r²SCAN run on CaLaTi2O6 (space group Pmn21) finished: formation energy per atom = -3.5 eV per atom
r²SCAN run on tetragonal Co1 Ir1 Mn4 Si2 (space group P-4m2) finished: formation energy per atom = -0.4 eV per atom
B3LYP run on monoclinic tetraboron carbide (B4C) (space group Cm) finished: formation energy per atom = -0.1 eV per atom [experimental value: B4C (R-3m): formation enthalpy -17.1 kcal/mol (298 K)]
r2SCAN+rVV10 run on monoclinic Cs3 Dy2 La1 Se6 (space group C2/m) finished: formation energy per atom = -2.1 eV per atom
r²SCAN run on monoclinic F9 K3 Sn1 (space group C2/c) finished: formation energy per atom = -2.6 eV per atom
r²SCAN run on trigonal Mg2 N1 Pb1 (space group P-3m1) finished: formation energy per atom = -0.4 eV per atom
r²SCAN run on monoclinic C4 Nb2 Ta1 Ti1 (space group P2/m) finished: formation energy per atom = -0.8 eV per atom
r²SCAN run on ZnAl2O4 spinel (space group Fd-3m) finished: formation energy per atom = -2.9 eV per atom [experimental value: formation enthalpy -2071 kJ/mol (298 K)]
r2SCAN+rVV10 run on C22H40N4 (space group P-1) finished: formation energy per atom = -0.1 eV per atom
r²SCAN run on tetragonal Ag5 Au4 Pd1 (space group P4/mmm) finished: formation energy per atom = -0.1 eV per atom
r²SCAN run on orthorhombic Ag1 In2 La8 (space group Immm) finished: formation energy per atom = -0.3 eV per atom
HSE run on cubic Ge1 Sn1 V6 (space group Pm-3) finished: formation energy per atom = -0.3 eV per atom